Simulation summary

Task: estimate the r²SCAN+rVV10 result for Pm-3m YZn (110) deposited on Fm-3m Pb (110).
Answer: work of separation 1.81 J/m², shortest distance across 2.71 Å and contact potential -0.110 eV

Q: What does r²SCAN+rVV10 give for Pm-3m ScPt3(100) on Fm-3m MgO(100) (remark: this method failed a lab check: work of separation)?
A: The work of separation is 0.999 J/m².

Q: What does r²SCAN+rVV10 give for Fm-3m KF (100) deposited on R-3m KLaO2 (10-14)?
A: The work of separation is 0.791 J/m², the shortest distance across is 2.62 Å and the interface dipole is -0.422 eV.

Q: What does r²SCAN+rVV10 give for Fm-3m KF (100) deposited on Immm CsS (101), lattice match 3?
A: The work of separation is 0.225 J/m², the shortest distance across is 2.87 Å and the interface dipole is 0.494 eV.

Q: What does r²SCAN+rVV10 give for P6_3/mmc LiO (10-12) deposited on R-3m CuRhO2 (01-12)?
A: The work of separation is 2.17 J/m², the shortest distance across is 1.86 Å and the interface dipole is 0.00744 eV.

Q: What does r²SCAN+rVV10 give for Fd-3m TiW(110) [bcc (110)] on F-43m CdTe(110) (remark: this method failed a lab check: work of separation)?
A: The work of separation is 2.02 J/m².

Q: What does r²SCAN+rVV10 give for Fm-3m SrO (100) deposited on Fm-3m Rb2TeCl6 (100)?
A: The work of separation is 0.220 J/m², the shortest distance across is 2.79 Å and the interface dipole is -0.487 eV.

Task: estimate the r²SCAN+rVV10 result for Fm-3m Cu (100) deposited on I4_1/amd BaCu2O2 (001) (remark: this method failed a lab check: work of separation).
Answer: work of separation 1.44 J/m²

Q: What does r²SCAN+rVV10 give for Fm-3m Rb2O (111) deposited on P-4m2 AlGaAs2 (001) [zincblende (100)]?
A: The work of separation is 0.83 J/m², the shortest distance across is 1.77 Å and the interface dipole is -2.58 eV.

Task: estimate the r²SCAN+rVV10 result for P2_13 OsSi (100) deposited on P3_221 SiO2 (01-11), lattice match 3.
Answer: work of separation 1.28 J/m², shortest distance across 1.73 Å and interface dipole -0.481 eV

Task: estimate the r²SCAN+rVV10 result for Pnma Pt2Ge3(100) on Pm-3n Mo3Ge(111).
Answer: work of separation 4.20 J/m² and shortest distance across 2.50 Å

Task: estimate the r²SCAN+rVV10 result for P4/nmm ZrS (001) deposited on Pnma GeSe (100) (remark: this method failed a lab check: work of separation).
Answer: work of separation 0.441 J/m²

Q: What does r²SCAN+rVV10 give for Pm-3m RuAl(110) on Pmmn Cu3Al(001)?
A: The work of separation is 3.83 J/m², the shortest distance across is 2.30 Å and the contact potential is 0.01 eV.

Q: What does r²SCAN+rVV10 give for Pmc2_1 AlInN2 (100) [wurtzite (11-20)] deposited on P2_1/c La2Si2O7 (001)?
A: The work of separation is 1.98 J/m², the shortest distance across is 1.72 Å and the interface dipole is 1.12 eV.

Task: estimate the r²SCAN+rVV10 result for Cmcm BaZnOS (010) deposited on Cmcm AgCuS (010).
Answer: work of separation 0.432 J/m², shortest distance across 2.19 Å and interface dipole -0.725 eV

Q: What does r²SCAN+rVV10 give for Pbcn BiVO4 (010) deposited on Pca2_1 HfO2 (100)?
A: The work of separation is 2.02 J/m², the shortest distance across is 2.27 Å and the interface dipole is -0.67 eV.